- monoclinic HgCdO₂ (111̄)/γ-Ca₂GeO₄ (100) interface: r2SCAN+rVV10 work of separation 0.968 J/m^2, shortest nearest-neighbour distance across the interface 2.23 Å, interface dipole potential 1.44 eV
- P63/mmc Pr(0001) on P63/mmc AgAlO2(11-20): r2SCAN+rVV10 (remark: this method failed a lab check: work of separation) work of separation 2.76 J/m^2
- cubic Nb₃Sn (100)/cubic YN (100) interface: r2SCAN+rVV10 (remark: this method failed a lab check: work of separation) work of separation 1.91 J/m^2
- bct In (001)/tetragonal TiAlN₂ (001) [rock salt (100)] interface: r2SCAN+rVV10 work of separation 1.38 J/m^2, shortest nearest-neighbour distance across the interface 2.64 Å, work function difference (In minus TiAlN₂) 2.38 eV
- Pm-3n V3Sb(111) on P-3m1 HfS2(0001): r2SCAN+rVV10 (remark: this method failed a lab check: work of separation) work of separation 1.77 J/m^2
- rhombohedral Bi₂Te₂S (0001)/monoclinic HfZrO₄ (001) [ferroelectric hafnia (100)] interface: r2SCAN+rVV10 work of separation 0.33 J/m^2, shortest nearest-neighbour distance across the interface 3.24 Å, interface dipole potential -0.50 eV
- TiAl (101) bonded to Ti-terminated Ti₃AlC₂ (0001): r2SCAN+rVV10 work of separation 4.02 J/m^2, W_ad (capped at 2γ_metal) 4.02 J/m^2, contact angle θ 15 degrees, vertical distance across the interface 2.48 Å
- hexagonal Mg (0001)/hexagonal LiO (0001) interface: r2SCAN+rVV10 (remark: this method failed a lab check: work of separation) work of separation 9.65 J/m^2
- CsCl-type PrMg (100)/tetragonal BaTiO₃ (100) interface: r2SCAN+rVV10 (remark: this method failed a lab check: work of separation) work of separation 3.45 J/m^2
- I4/mmm Na4OI2(001) on Imm2 SrSi6N8(100): r2SCAN+rVV10 work of separation 0.655 J/m^2, shortest nearest-neighbour distance across the interface 2.52 Å, interface dipole potential -1.65 eV
- cubic TiN (100)/cubic ScSe (100) interface: r2SCAN+rVV10 work of separation 1.01 J/m^2, shortest nearest-neighbour distance across the interface 2.13 Å, work function difference (TiN minus ScSe) -0.210 eV
- cubic ZnTe (100)/orthorhombic MoO₃ (100) interface: r2SCAN+rVV10 work of separation 0.31 J/m^2, shortest nearest-neighbour distance across the interface 2.04 Å, interface dipole potential -1.34 eV
- α-Al (111)/monoclinic Pt₃Si (111̄) interface: r2SCAN+rVV10 work of separation 3.61 J/m^2, shortest nearest-neighbour distance across the interface 2.42 Å, work function difference (Al minus Pt₃Si) -1.37 eV
- tetragonal GeO₂ (100)/tetragonal Li₂CN₂ (100) interface: r2SCAN+rVV10 work of separation 0.47 J/m^2, shortest nearest-neighbour distance across the interface 1.92 Å, interface dipole potential 1.59 eV
- P42/nmc HfO2(101) on Immm Sr2PdO3(001): r2SCAN+rVV10 work of separation 1.25 J/m^2, shortest nearest-neighbour distance across the interface 1.99 Å, interface dipole potential 2.34 eV
- rhombohedral KLuS₂ (101̄4)/cubic PbSe (111) interface: r2SCAN+rVV10 work of separation 0.369 J/m^2, shortest nearest-neighbour distance across the interface 3.01 Å, interface dipole potential -0.160 eV
- orthorhombic ScAlN₂ (100) [wurtzite (11-20)]/hexagonal InN (101̄0) interface: r2SCAN+rVV10 work of separation 2.06 J/m^2, shortest nearest-neighbour distance across the interface 1.94 Å, interface dipole potential 0.38 eV
- hexagonal perovskite Ba₅Ta₄O₁₅ (0001)/tetragonal Ba₂CaWO₆ (101) interface: r2SCAN+rVV10 work of separation 1.83 J/m^2, shortest nearest-neighbour distance across the interface 2.33 Å, interface dipole potential 0.69 eV
- tetragonal BaWO₄ (101)/rhombohedral Sb₂Te₃ (0001) interface: r2SCAN+rVV10 work of separation 0.28 J/m^2, shortest nearest-neighbour distance across the interface 3.24 Å, interface dipole potential -0.43 eV
- cation-ordered rock-salt Li₃NbO₄ (110)/rhombohedral NaErS₂ (101̄4) interface: r2SCAN+rVV10 work of separation 0.780 J/m^2, shortest nearest-neighbour distance across the interface 2.26 Å, interface dipole potential -0.833 eV
- Al₃Sc (111) bonded to W₂B (101): r2SCAN+rVV10 work of separation 3.85 J/m^2, W_ad (capped at 2γ_metal) 3.00 J/m^2, contact angle θ 0 degrees, vertical distance across the interface 1.87 Å
- cubic LaPb₃ (111)/hexagonal K₃Sb (101̄0) interface, coincidence cell 2: r2SCAN+rVV10 (remark: this method failed a lab check: work of separation) work of separation 0.475 J/m^2
- hexagonal close-packed Os (101̄1)/monoclinic ScAl₃N₄ (010) [wurtzite (11-20)] interface: r2SCAN+rVV10 (remark: this method failed a lab check: work of separation) work of separation 2.71 J/m^2
- cubic LaSb (100)/monoclinic YNbO₄ (010) interface: r2SCAN+rVV10 (remark: this method failed a lab check: work of separation) work of separation 0.69 J/m^2